formula	symmetry	case	theory	remark	result
triclinic RbAlAs₂O₇	P1̄, no. 2	electrons	HSE06 + spin-orbit coupling	-	Seebeck coefficient S at T = 300 K and doping concentration 1e+18 cm⁻³ -398 μV/K; Seebeck coefficient S at T = 300 K and doping concentration 1e+19 cm⁻³ -208 μV/K; Seebeck coefficient S at T = 300 K and doping concentration 1e+20 cm⁻³ -66 μV/K
tetragonal La₂O₂Te	I4/mmm, no. 139	electrons	r2SCAN + spin-orbit coupling	-	Seebeck coefficient S at T = 300 K and doping concentration 1e+18 cm⁻³ -710 μV/K; Seebeck coefficient S at T = 300 K and doping concentration 1e+19 cm⁻³ -512 μV/K; Seebeck coefficient S at T = 300 K and doping concentration 1e+20 cm⁻³ -318 μV/K; Seebeck coefficient S at T = 300 K and doping concentration 1e+21 cm⁻³ -142 μV/K
triclinic C₁₁H₁₆N₂O₆Zn	P1, no. 1	electrons	HSE06 + spin-orbit coupling	The electrons are so heavy that they may hop rather than move in bands, which the calculation assumes	Seebeck coefficient S at T = 300 K and doping concentration 1e+18 cm⁻³ -729 μV/K; Seebeck coefficient S at T = 300 K and doping concentration 1e+19 cm⁻³ -530 μV/K; Seebeck coefficient S at T = 300 K and doping concentration 1e+20 cm⁻³ -332 μV/K; Seebeck coefficient S at T = 300 K and doping concentration 1e+21 cm⁻³ -129 μV/K
rhombohedral TlErSe₂	R3̄m, no. 166	electrons	r2SCAN + spin-orbit coupling	-	Seebeck coefficient S at T = 300 K and doping concentration 1e+18 cm⁻³ -621 μV/K; Seebeck coefficient S at T = 300 K and doping concentration 1e+19 cm⁻³ -423 μV/K; Seebeck coefficient S at T = 300 K and doping concentration 1e+20 cm⁻³ -227 μV/K; Seebeck coefficient S at T = 300 K and doping concentration 1e+21 cm⁻³ -71 μV/K
rhombohedral TlAsF₆	R3̄, no. 148	electrons	HSE06 + spin-orbit coupling	-	Seebeck coefficient S at T = 300 K and doping concentration 1e+18 cm⁻³ -569 μV/K; Seebeck coefficient S at T = 300 K and doping concentration 1e+19 cm⁻³ -372 μV/K; Seebeck coefficient S at T = 300 K and doping concentration 1e+20 cm⁻³ -185 μV/K; Seebeck coefficient S at T = 300 K and doping concentration 1e+21 cm⁻³ -56 μV/K
rhombohedral Bi₂Te₃	R3m, no. 160	electrons	r2SCAN + spin-orbit coupling	The undoped crystal's own electrons and holes change the coefficient by 10 μV/K or more up to 10¹⁸ per cm³ at 300 K, up to 10¹⁹ at 600 K and up to 10²⁰ at 900 K, and the second set's often at heavier doping and lower temperature too. Those values hang on the gap, and on giving electrons and holes the same relaxation time. r2SCAN usually makes a gap too narrow. HSE06 gives these bands a gap of 0.25 eV	Seebeck coefficient S at T = 300 K and doping concentration 1e+18 cm⁻³ -354 μV/K; Seebeck coefficient S at T = 300 K and doping concentration 1e+19 cm⁻³ -223 μV/K; Seebeck coefficient S at T = 300 K and doping concentration 1e+20 cm⁻³ -67 μV/K
B20 RuGe	P213	holes	HSE06 + spin-orbit coupling	-	Seebeck coefficient S at T = 300 K and doping concentration 1e+18 cm⁻³ 651 μV/K; Seebeck coefficient S at T = 300 K and doping concentration 1e+19 cm⁻³ 453 μV/K; Seebeck coefficient S at T = 300 K and doping concentration 1e+20 cm⁻³ 259 μV/K; Seebeck coefficient S at T = 300 K and doping concentration 1e+21 cm⁻³ 94 μV/K
orthorhombic Ca₃(BH₄)₃(BO₃)	Cmc2₁, no. 36	electrons	r2SCAN + spin-orbit coupling	-	Seebeck coefficient S at T = 300 K and doping concentration 1e+18 cm⁻³ -486 μV/K; Seebeck coefficient S at T = 300 K and doping concentration 1e+19 cm⁻³ -290 μV/K; Seebeck coefficient S at T = 300 K and doping concentration 1e+20 cm⁻³ -121 μV/K
trigonal HgSnS	P3m1, no. 156	electrons	HSE06 + spin-orbit coupling	-	Seebeck coefficient S at T = 300 K and doping concentration 1e+18 cm⁻³ -461 μV/K; Seebeck coefficient S at T = 300 K and doping concentration 1e+19 cm⁻³ -267 μV/K; Seebeck coefficient S at T = 300 K and doping concentration 1e+20 cm⁻³ -102 μV/K; Seebeck coefficient S at T = 300 K and doping concentration 1e+21 cm⁻³ -33 μV/K
monoclinic BaCuGaF₆	C2, no. 5	holes	HSE06 + spin-orbit coupling	The holes are so heavy that they may hop rather than move in bands, which the calculation assumes	Seebeck coefficient S at T = 300 K and doping concentration 1e+18 cm⁻³ 781 μV/K; Seebeck coefficient S at T = 300 K and doping concentration 1e+19 cm⁻³ 583 μV/K; Seebeck coefficient S at T = 300 K and doping concentration 1e+20 cm⁻³ 384 μV/K; Seebeck coefficient S at T = 300 K and doping concentration 1e+21 cm⁻³ 183 μV/K
monoclinic Bi₃SeS₃	P2₁/m, no. 11	electrons	HSE06 + spin-orbit coupling	-	Seebeck coefficient S at T = 300 K and doping concentration 1e+18 cm⁻³ -2 μV/K; Seebeck coefficient S at T = 300 K and doping concentration 1e+19 cm⁻³ -2 μV/K; Seebeck coefficient S at T = 300 K and doping concentration 1e+20 cm⁻³ -1 μV/K; Seebeck coefficient S at T = 300 K and doping concentration 1e+21 cm⁻³ 2 μV/K
tetragonal Y₃Si₆N₁₁	P4bm, no. 100	electrons	r2SCAN + spin-orbit coupling	-	Seebeck coefficient S at T = 300 K and doping concentration 1e+18 cm⁻³ -650 μV/K; Seebeck coefficient S at T = 300 K and doping concentration 1e+19 cm⁻³ -452 μV/K; Seebeck coefficient S at T = 300 K and doping concentration 1e+20 cm⁻³ -261 μV/K; Seebeck coefficient S at T = 300 K and doping concentration 1e+21 cm⁻³ -95 μV/K
orthorhombic SrB₂O₄	Pbcn, no. 60	electrons	HSE06 + spin-orbit coupling	-	Seebeck coefficient S at T = 300 K and doping concentration 1e+18 cm⁻³ -412 μV/K; Seebeck coefficient S at T = 300 K and doping concentration 1e+19 cm⁻³ -220 μV/K; Seebeck coefficient S at T = 300 K and doping concentration 1e+20 cm⁻³ -75 μV/K
rhombohedral Ag₃BO₃	R3̄c, no. 167	holes	HSE06 + spin-orbit coupling	-	Seebeck coefficient S at T = 300 K and doping concentration 1e+18 cm⁻³ 723 μV/K; Seebeck coefficient S at T = 300 K and doping concentration 1e+19 cm⁻³ 524 μV/K; Seebeck coefficient S at T = 300 K and doping concentration 1e+20 cm⁻³ 325 μV/K; Seebeck coefficient S at T = 300 K and doping concentration 1e+21 cm⁻³ 123 μV/K
SrCuSF	P4/nmm	holes	r2SCAN + spin-orbit coupling	-	Seebeck coefficient S at T = 300 K and doping concentration 1e+18 cm⁻³ 656 μV/K; Seebeck coefficient S at T = 300 K and doping concentration 1e+19 cm⁻³ 458 μV/K; Seebeck coefficient S at T = 300 K and doping concentration 1e+20 cm⁻³ 263 μV/K; Seebeck coefficient S at T = 300 K and doping concentration 1e+21 cm⁻³ 80 μV/K
tetragonal Ba₅PtSe₄	I4/mmm, no. 139	holes	r2SCAN + spin-orbit coupling	The undoped crystal's own electrons and holes change the coefficient by 10 μV/K or more up to 10¹⁸ per cm³ at 900 K, and the second set's often at heavier doping and lower temperature too. Those values hang on the gap, and on giving electrons and holes the same relaxation time. r2SCAN usually makes a gap too narrow	Seebeck coefficient S at T = 300 K and doping concentration 1e+18 cm⁻³ 583 μV/K; Seebeck coefficient S at T = 300 K and doping concentration 1e+19 cm⁻³ 387 μV/K; Seebeck coefficient S at T = 300 K and doping concentration 1e+20 cm⁻³ 208 μV/K; Seebeck coefficient S at T = 300 K and doping concentration 1e+21 cm⁻³ 97 μV/K
Dion–Jacobson layered perovskite RbCa₂Ta₃O₁₀	-	electrons	r2SCAN + spin-orbit coupling	-	Seebeck coefficient S at T = 300 K and doping concentration 1e+18 cm⁻³ -434 μV/K; Seebeck coefficient S at T = 300 K and doping concentration 1e+19 cm⁻³ -236 μV/K; Seebeck coefficient S at T = 300 K and doping concentration 1e+20 cm⁻³ -59 μV/K
tetragonal KAuSe₂	P4/mbm, no. 127	electrons	r2SCAN + spin-orbit coupling	The undoped crystal's own electrons and holes change the coefficient by 10 μV/K or more up to 10¹⁹ per cm³ at 900 K, and the second set's often at heavier doping and lower temperature too. Those values hang on the gap, and on giving electrons and holes the same relaxation time. r2SCAN usually makes a gap too narrow. HSE06 gives these bands a gap of 1.60 eV	Seebeck coefficient S at T = 300 K and doping concentration 1e+18 cm⁻³ -660 μV/K; Seebeck coefficient S at T = 300 K and doping concentration 1e+19 cm⁻³ -463 μV/K; Seebeck coefficient S at T = 300 K and doping concentration 1e+20 cm⁻³ -271 μV/K; Seebeck coefficient S at T = 300 K and doping concentration 1e+21 cm⁻³ -110 μV/K
SrLaAlO4	I4mm	holes	HSE06 + spin-orbit coupling	-	Seebeck coefficient S at T = 300 K and doping concentration 1e+18 cm⁻³ 693 μV/K; Seebeck coefficient S at T = 300 K and doping concentration 1e+19 cm⁻³ 495 μV/K; Seebeck coefficient S at T = 300 K and doping concentration 1e+20 cm⁻³ 303 μV/K; Seebeck coefficient S at T = 300 K and doping concentration 1e+21 cm⁻³ 136 μV/K
Sr2LaBiO6	P21/c	holes	r2SCAN + spin-orbit coupling	-	Seebeck coefficient S at T = 300 K and doping concentration 1e+18 cm⁻³ 666 μV/K; Seebeck coefficient S at T = 300 K and doping concentration 1e+19 cm⁻³ 469 μV/K; Seebeck coefficient S at T = 300 K and doping concentration 1e+20 cm⁻³ 280 μV/K; Seebeck coefficient S at T = 300 K and doping concentration 1e+21 cm⁻³ 120 μV/K
trigonal LiSmCu₂P₂	P3̄m1, no. 164	electrons	r2SCAN + spin-orbit coupling	The undoped crystal's own electrons and holes change the coefficient by 10 μV/K or more up to 10²⁰ per cm³ at 300 K, up to 10²¹ at 600 K and up to 10²¹ at 900 K, and the second set's often at heavier doping and lower temperature too. Those values hang on the overlap, and on giving electrons and holes the same relaxation time. r2SCAN can close a real gap. In the DFT code and without spin-orbit coupling, HSE06 gives these bands no gap	Seebeck coefficient S at T = 300 K and doping concentration 1e+18 cm⁻³ -4 μV/K; Seebeck coefficient S at T = 300 K and doping concentration 1e+19 cm⁻³ -4 μV/K; Seebeck coefficient S at T = 300 K and doping concentration 1e+20 cm⁻³ -5 μV/K; Seebeck coefficient S at T = 300 K and doping concentration 1e+21 cm⁻³ -9 μV/K
trigonal ordered Mg₀.₈Cd₀.₂Se	P3m1, no. 156	holes	r2SCAN + spin-orbit coupling	-	Seebeck coefficient S at T = 300 K and doping concentration 1e+18 cm⁻³ 387 μV/K; Seebeck coefficient S at T = 300 K and doping concentration 1e+19 cm⁻³ 194 μV/K; Seebeck coefficient S at T = 300 K and doping concentration 1e+20 cm⁻³ 82 μV/K; Seebeck coefficient S at T = 300 K and doping concentration 1e+21 cm⁻³ 27 μV/K
monoclinic Li₂NbO₃	C2/m, no. 12	holes	r2SCAN + spin-orbit coupling	The undoped crystal's own electrons and holes change the coefficient by 10 μV/K or more up to 10¹⁸ per cm³ at 600 K and up to 10¹⁹ at 900 K, and the second set's often at heavier doping and lower temperature too. Those values hang on the gap, and on giving electrons and holes the same relaxation time. r2SCAN usually makes a gap too narrow. HSE06 gives these bands a gap of 1.64 eV	Seebeck coefficient S at T = 300 K and doping concentration 1e+18 cm⁻³ 627 μV/K; Seebeck coefficient S at T = 300 K and doping concentration 1e+19 cm⁻³ 430 μV/K; Seebeck coefficient S at T = 300 K and doping concentration 1e+20 cm⁻³ 238 μV/K; Seebeck coefficient S at T = 300 K and doping concentration 1e+21 cm⁻³ 93 μV/K
monoclinic Nb₂O₅	P2₁/m, no. 11	electrons	r2SCAN + spin-orbit coupling	-	Seebeck coefficient S at T = 300 K and doping concentration 1e+18 cm⁻³ -614 μV/K; Seebeck coefficient S at T = 300 K and doping concentration 1e+19 cm⁻³ -416 μV/K; Seebeck coefficient S at T = 300 K and doping concentration 1e+20 cm⁻³ -224 μV/K; Seebeck coefficient S at T = 300 K and doping concentration 1e+21 cm⁻³ -64 μV/K
tetragonal RhSnSbO₆	P4₂nm, no. 102	electrons	r2SCAN + spin-orbit coupling	-	Seebeck coefficient S at T = 300 K and doping concentration 1e+18 cm⁻³ -436 μV/K; Seebeck coefficient S at T = 300 K and doping concentration 1e+19 cm⁻³ -250 μV/K; Seebeck coefficient S at T = 300 K and doping concentration 1e+20 cm⁻³ -106 μV/K; Seebeck coefficient S at T = 300 K and doping concentration 1e+21 cm⁻³ -46 μV/K
Ag2ZnO4	I41/a	electrons	HSE06 + spin-orbit coupling	-	Seebeck coefficient S at T = 300 K and doping concentration 1e+18 cm⁻³ -787 μV/K; Seebeck coefficient S at T = 300 K and doping concentration 1e+19 cm⁻³ -588 μV/K; Seebeck coefficient S at T = 300 K and doping concentration 1e+20 cm⁻³ -389 μV/K; Seebeck coefficient S at T = 300 K and doping concentration 1e+21 cm⁻³ -183 μV/K
tetragonal Sr₃AlO₄F	I4/mcm, no. 140	holes	HSE06 + spin-orbit coupling	-	Seebeck coefficient S at T = 300 K and doping concentration 1e+18 cm⁻³ 679 μV/K; Seebeck coefficient S at T = 300 K and doping concentration 1e+19 cm⁻³ 481 μV/K; Seebeck coefficient S at T = 300 K and doping concentration 1e+20 cm⁻³ 287 μV/K; Seebeck coefficient S at T = 300 K and doping concentration 1e+21 cm⁻³ 117 μV/K
orthorhombic CaPt₃O₆	Cmmm, no. 65	holes	r2SCAN + spin-orbit coupling	The undoped crystal's own electrons and holes change the coefficient by 10 μV/K or more up to 10¹⁸ per cm³ at 300 K, up to 10²⁰ at 600 K and up to 10²⁰ at 900 K, and the second set's often at heavier doping and lower temperature too. Those values hang on the gap, and on giving electrons and holes the same relaxation time. r2SCAN usually makes a gap too narrow. HSE06 gives these bands a gap of 1.02 eV	Seebeck coefficient S at T = 300 K and doping concentration 1e+18 cm⁻³ 460 μV/K; Seebeck coefficient S at T = 300 K and doping concentration 1e+19 cm⁻³ 478 μV/K; Seebeck coefficient S at T = 300 K and doping concentration 1e+20 cm⁻³ 285 μV/K; Seebeck coefficient S at T = 300 K and doping concentration 1e+21 cm⁻³ 73 μV/K
rhombohedral Sr₃Sc₄O₉	R3, no. 146	holes	HSE06 + spin-orbit coupling	The holes are so heavy that they may hop rather than move in bands, which the calculation assumes	Seebeck coefficient S at T = 300 K and doping concentration 1e+18 cm⁻³ 756 μV/K; Seebeck coefficient S at T = 300 K and doping concentration 1e+19 cm⁻³ 558 μV/K; Seebeck coefficient S at T = 300 K and doping concentration 1e+20 cm⁻³ 363 μV/K; Seebeck coefficient S at T = 300 K and doping concentration 1e+21 cm⁻³ 182 μV/K
monoclinic ZnWO₄	C2/c, no. 15	electrons	HSE06 + spin-orbit coupling	-	Seebeck coefficient S at T = 300 K and doping concentration 1e+18 cm⁻³ -662 μV/K; Seebeck coefficient S at T = 300 K and doping concentration 1e+19 cm⁻³ -464 μV/K; Seebeck coefficient S at T = 300 K and doping concentration 1e+20 cm⁻³ -268 μV/K; Seebeck coefficient S at T = 300 K and doping concentration 1e+21 cm⁻³ -102 μV/K
orthorhombic CaBiGaB₂O₇	Cmm2, no. 35	electrons	HSE06 + spin-orbit coupling	-	Seebeck coefficient S at T = 300 K and doping concentration 1e+18 cm⁻³ -571 μV/K; Seebeck coefficient S at T = 300 K and doping concentration 1e+19 cm⁻³ -375 μV/K; Seebeck coefficient S at T = 300 K and doping concentration 1e+20 cm⁻³ -197 μV/K; Seebeck coefficient S at T = 300 K and doping concentration 1e+21 cm⁻³ -83 μV/K
orthorhombic CaTi₂SnO₆	Amm2, no. 38	electrons	HSE06 + spin-orbit coupling	-	Seebeck coefficient S at T = 300 K and doping concentration 1e+18 cm⁻³ -611 μV/K; Seebeck coefficient S at T = 300 K and doping concentration 1e+19 cm⁻³ -414 μV/K; Seebeck coefficient S at T = 300 K and doping concentration 1e+20 cm⁻³ -222 μV/K; Seebeck coefficient S at T = 300 K and doping concentration 1e+21 cm⁻³ -58 μV/K